DFT results

a SrCaSi(001)/HfS<sub>2</sub>(0001) junction was studied in r²SCAN+rVV10, where its work of separation equals 0.95 J/m², its shortest distance across equals 2.87 Å and its interface dipole equals -2.67 eV.

TaNbZn4Tl2 (P4/mmm) was studied in WC, where its density of states within about 0.4 eV of the Fermi level equals 0.316 states/eV per atom.

Within r²SCAN+rVV10, Bi–La–O glass (20 at.% Bi, 20 at.% La and 60 at.% O) (remark: a learned potential made the glass) is found to have a density of 7.16 g/cm³.

Within DFT (PBEsol), BaAg<sub>2</sub>Ga<sub>2</sub> (I4/mmm, tetragonal) is found to have a lowest optical phonon at the zone centre (negative if imaginary) of 29.12 cm⁻¹.

Nb2WCr (P4/mmm) was studied in DFT (r2SCAN), where its colour CIELAB (L*) equals 79, its colour CIELAB (a*) equals 1, its colour CIELAB (b*) equals -1 and its colour CIELAB (C*) equals 1.

HfMnAu<sub>4</sub> (C2/m, monoclinic) was studied in DFT (r2SCAN), where its lattice constant a equals 9.350 Å, its lattice constant b equals 3.519 Å, its lattice constant c equals 6.933 Å, its density equals 15.97 g/cm³, its mean distance to the nearest neighbour equals 2.835 Å and its β of the conventional cell equals 111.4 °.

P6/mmm HfB2(11-20) on I-42m Cu2ZnGeSe4(001) was studied in r²SCAN+rVV10, where its shortest distance across equals 2.09 Å and its interface dipole equals -0.16 eV.

Within DFT (r2SCAN), the (0001) facet of YbHgSn (P6<sub>3</sub>mc, hexagonal) (terminated by a half-occupied layer of Yb over Hg) is found to have a work function of 2.5 eV.